Simulation summary

[r2SCAN+U] CuMnFeO4 (space group P4122): Cu local moment = 0.35 μB, Mn local moment = -3.00 μB, Fe local moment = 3.95 μB
[r2SCAN with HSE06 band edges] ScAlO3 perovskite (space group Pnma), Al on Sc's site (remark: further charges may be stable): emission FWHM at 300 K for electron capture in charge state +1 = 0.81 eV
[DFT (r2SCAN)] MnGaSi (space group I4/mmm), +2% biaxial strain in the (001) plane, other dimensions held: lowest Γ-point phonon frequency excluding acoustic modes (imaginary reported as negative) = 87.18 cm^-1
[evGW0@PBEsol] Na2PbCdCl6 (space group R3, rhombohedral), under uniaxial strain of +1.5% in the [1-100] direction: calculated minimum direct band gap = 5.833 eV
[Ziman's formula (on r2SCAN's electron-phonon coupling, with PBEsol's spin-orbit correction)] ScHfN2 (space group R-3m), spin-orbit: if heavy: d ln ρ_e-ph/dT at T = 300 K (r2SCAN, SOC-corrected where applicable) = 0.476 % per K
[DFT (r2SCAN)] LaNiPtGa2 (space group P4/nmm): La 5d orbital occupancy per atom = 2.1, mean energy of the filled lanthanum 5d states measured from the Fermi level = -2.80 eV, La 4f orbital occupancy per atom = 0.2, mean energy of the filled lanthanum 4f states measured from the Fermi level = -1.92 eV, Ni 3d orbital occupancy per atom = 8.9, mean energy of the filled nickel 3d states measured from the Fermi level = -1.84 eV
[DFT (r2SCAN)] MgZnBe2Se4 (space group I-4, tetragonal): low-frequency dielectric constant = 8.2
[DFT (r2SCAN)] (2 0 -1)-oriented Sr8PtSi2O14 surface (space group C2, monoclinic), top layer O, then SiO, from the bulk band edges: E_vac − E_CBM = 2.29 eV
[r2SCAN with HSE06 band edges] Mg2ZnP2 (space group P3m1, trigonal), vacant Zn site, optimal growth conditions for forming the defect (remark: further charges may be stable): E_form (E_F at midgap) = 0.66 eV
[r2SCAN+rVV10] HfTi4N4 (space group C2/m, monoclinic): average volume per atom = 11.0 Å^3/atom
[DFT (r2SCAN)] V12Fe3Ni (space group Pmmm): Ni local moment = -0.04 μB
[DFT (r2SCAN)] Au2TiAl (space group P4/mmm, tetragonal): reflectivity (450 nm) = 53 %, reflectivity (550 nm) = 54 %, reflectivity (633 nm) = 51 %, reflectivity (650 nm) = 51 %
[r2SCAN+rVV10] TlAgNpCl6 (space group P-31c, trigonal): density-of-states mass of conduction electrons = 16 m₀, effective density of states in the conduction band at 300 K = 1.6e+21 cm^-3, E(next same-spin CB) − E(lowest CB) = 0.00 eV, exchange splitting between the conduction band minima of the two spin channels = 0.51 eV, hole effective mass = 2.9 m₀, density-of-states mass m_d* for holes = 2.3 m₀
[SevenNet-0 (machine-learned potential)] Ba3Cu6SiGe2 (space group C2/m, monoclinic), +1.5% (001) biaxial strain: average volume per atom = 22.4 Å^3/atom
[r2SCAN with HSE06 band edges] Sr2CaBN3 (space group P4/mmm, tetragonal), Ca-on-Sr antisite, optimal growth conditions for forming the defect: formation energy in the 0 charge state with the Fermi level at the valence band maximum = 0.00 eV, formation energy in the -1 charge state with the Fermi level at the valence band maximum = 2.17 eV
[DFT (r2SCAN)] NaTiNbSe4 (space group Cm): net magnetization = 0.00 Bohr magnetons per atom
[DFT (r2SCAN)] Fe5Te4 (space group C2/m, monoclinic): d ln M/d ln V = 0.34, hydrostatic bulk modulus = 50.9 GPa
[DFT (r2SCAN)] LaNi5Ga2 (space group Immm, orthorhombic): real permittivity ε′ at 633 nm = -9.6, imaginary part of the dielectric function at 633 nm = 21
[r2SCAN+rVV10] Li2MgSe2 (space group P42/nmc, tetragonal): density ρ = 3.10 g/cm3, E_compound − E_competing phases = 58 meV per atom, atomization energy per atom = 3.48 eV/atom
[hybrid DFT (HSE06)] CuGaSiO4 (space group Imma, orthorhombic): calculated minimum direct band gap = 1.036 eV
[DFT (r2SCAN)] Sc4AlGeN2 (space group P-6m2, hexagonal): average atomic basin volume of scandium from Bader analysis = 10.5 Å^3, average atomic basin volume of aluminum from Bader analysis = 28.6 Å^3, average atomic basin volume of germanium from Bader analysis = 26.0 Å^3, average atomic basin volume of nitrogen from Bader analysis = 14.5 Å^3
[r2SCANh] K2CdGeSe4 (space group I-42m, tetragonal): calculated smallest valence-to-conduction band separation at the same k-point = 2.91 eV, bandgap calculated with spin–orbit coupling (SOC) = 2.67 eV, density ρ = 4.33 g/cm3, E_compound − E_competing phases = -8 meV per atom
[DFT (r2SCAN)] Ag3SiCl2F6 (space group C2/m): Ag 4d partial density of states at the Fermi level per eV per Ag atom = 0.63, Si 3p partial density of states at the Fermi level per eV per Si atom = 0.003, Cl 3p partial density of states at the Fermi level per eV per Cl atom = 0.65, F 2p partial density of states at the Fermi level per eV per F atom = 0.048
[DFT (r2SCAN)] melt-quenched amorphous (TiO2)0.6(PbO)0.4 (remark: a learned potential made the glass): static relative permittivity = 28.5
[an index that was given by hand] CuTiO3 (space group P-1), gap: HSE06, wavelength: 193, period: 100, width: 30, height: 150 (remark: with an index that was given by hand): extinction ratio of the wire grid at 193 nm = 62.2 dB, wire-grid transmission for the passed polarisation at 193 nm = 28 %, film n at 193 nm = 2.22, k (film, λ = 193 nm) = 1.17
[r2SCAN+SOC] Cs2Pt3Se4 (space group Fmmm, orthorhombic), hole transport: 300 K Seebeck coefficient when doped to 1e+18 carriers per cubic centimeter = 490 μV/K, 300 K Seebeck coefficient when doped to 1e+19 carriers per cubic centimeter = 296 μV/K, 300 K Seebeck coefficient when doped to 1e+20 carriers per cubic centimeter = 126 μV/K, 300 K Seebeck coefficient when doped to 1e+21 carriers per cubic centimeter = 52 μV/K
[r2SCAN with HSE06 band edges] AuGaS2 (space group Cc), Cl on S's site, site 4a at 0.26 0.17 0.77, in the growth that favours it most (remark: further charges may be stable): formation energy in the +1 charge state with the Fermi level at the valence band maximum = 0.67 eV, formation energy in the -1 charge state with the Fermi level at the valence band maximum = 3.27 eV
[DFT (r2SCAN)] YFeNiGe2 (space group I-4m2): Y 4d partial density of states at the Fermi level per eV per Y atom = 0.61, Fe 3d partial density of states at the Fermi level per eV per Fe atom = 1.28, Ni 3d partial density of states at the Fermi level per eV per Ni atom = 0.53, Ge 4s partial density of states at the Fermi level per eV per Ge atom = 0.022, Ge 4p partial density of states at the Fermi level per eV per Ge atom = 0.20
[DFT (PBEsol)] NbMoN (space group P4/nmm, tetragonal): lowest Γ-point phonon frequency excluding acoustic modes (imaginary reported as negative) = 142.4 cm^-1
[RS-DDH] Ga2Si2O7 (space group C2/m, monoclinic), under uniaxial strain of -3.6% in the [001] direction: calculated VBM–CBM gap = 6.74 eV
[DFT (r2SCAN)] LaCuOS (space group P4/nmm): Cu NQCC (absolute value) = 4.71 MHz, maximum copper nuclear quadrupole resonance (NQR) frequency = 2.36 MHz, electric field gradient V_zz at O = 0.94 ×10²¹ V/m², asymmetry parameter η of the O EFG tensor = 0.00, O NQCC (absolute value) = 0.583 MHz, maximum oxygen nuclear quadrupole resonance (NQR) frequency = 0.175 MHz
[DFT (r2SCAN)] Ta3Mg–ZrO2 interface (remark: a learned potential made the glass): work function Φ of the detached electrode = 3.569 eV, ideal work of separation with unrelaxed surfaces = 2.536 J/m2